r²SCAN run on Ca4Zn2Al (R-3m) finished: cell volume V (hexagonal axes, Z = 3) = 585.8 Å³